DFT results

1. BHf4NW2 (space group #164): MACE-MPA-0 (machine-learned potential) unit cell volume (Z = 1) 128.2 Å³, volume per atom 16.02 Å³
2. Ag2Co (space group #139): MACE-MPA-0 (machine-learned potential) unit cell volume 94.53 Å³, number of formula units Z 2
3. CdSnTe2 (space group #186): r2SCAN+rVV10 unit cell volume 292.4 Å³, number of atoms in the cell 8
4. hcp rubidium (space group #194): SevenNet-l3i5 (machine-learned potential) unit cell volume 182.8 Å³, number of atoms in the cell 2
5. Cu2MgPd3 (space group #164): DFT (LDA) unit cell volume (Z = 1) 79.25 Å³, volume per atom 13.21 Å³
6. defect chalcopyrite zinc gallium selenide: BEEF-vdW unit cell volume 356.9 Å³, number of atoms in the cell 14
7. BiKO2 (space group #166): DFT (PBEsol) unit cell volume (hexagonal axes) 206.3 Å³, number of formula units Z 3
8. zinc-blende GaN (space group F-43m): PBEsol+D4 unit cell volume 89.47 Å³, number of formula units Z 4
9. In5AlGa2N8 (space group Cm): DFT (r2SCAN) unit cell volume 440.1 Å³, number of atoms in the cell 32
10. beta′-AgMg: PET-OMat-S (machine-learned potential) unit cell volume 37.06 Å³, number of formula units Z 1, volume per atom 18.53 Å³
11. K2O12TeW3 (space group #14): DFT (r2SCAN) unit cell volume 1089 Å³, number of atoms in the cell 72, volume per atom 15.12 Å³
12. CSi3 (space group #31): PET-OMAD-S (machine-learned potential) unit cell volume (8 atoms) 116.8 Å³, volume per atom 14.60 Å³
13. SSe3SnTa (space group #156): optB88-vdW unit cell volume 143.0 Å³, number of atoms in the cell 6, volume per atom 23.83 Å³
14. LaMn4C4 (space group P42/n): DFT (PBE) unit cell volume (18 atoms) 183.4 Å³
15. In3SSeTe (space group #156): TM unit cell volume 151.0 Å³, number of atoms in the cell 6
16. C6Si2Ta3Ti (space group #156): DFT (PBEsol) unit cell volume (12 atoms) 150.9 Å³
17. Ag3CuTi2 (space group #187): EAM (force field) unit cell volume (6 atoms) 102.0 Å³
18. Co2Sb3As (space group P-1): DFT (r2SCAN) unit cell volume 226.2 Å³, number of formula units Z 2
19. inverse spinel cadmium indium sulfide (space group #74): DFT (r2SCAN) unit cell volume (28 atoms) 650.4 Å³, volume per atom 23.23 Å³
20. NbSSe (space group #164): PBE+D3(BJ) unit cell volume (Z = 2) 119.8 Å³, volume per atom 19.96 Å³
21. CoGe2Ni4PdPt2Si2 (space group #107): HSEsol unit cell volume 293.6 Å³, number of atoms in the cell 24
22. C3MoNbV2 (space group #160): DFT (r2SCAN) unit cell volume (hexagonal axes) 226.6 Å³, number of atoms in the cell 21
23. Sr3GaGe3 (space group Imm2): r2SCAN+rVV10 unit cell volume (14 atoms) 375.8 Å³
24. Al6GaN8Sc (space group #156): DFT (r2SCAN) unit cell volume 176.0 Å³, number of formula units Z 1